Formula & Space group & Case & Method & Result & experiment \\
\hline
Fe3 O12 P3 Sr1 & Imma, orthorhombic & (010)-oriented surface, outermost layer a half layer of O, subsurface a half layer of SrPO2, a half layer of O and FeO2 & r2SCAN+U & occupied surface-state level above the bulk VBM 0.12 eV; half the trace of the surface stress tensor (tensile positive) 1.5 N/m & - \\
zinc-blende GeSi & - & - & HSE06+D3 & calculated energy gap 1.1 eV & Si0.5Ge0.5 (alloy, amorphous): optical gap 1.43 eV (film, hydrogenated a-Si,Ge:H, about 50 at.% Ge, magnetron sputtered, Tauc plot) \\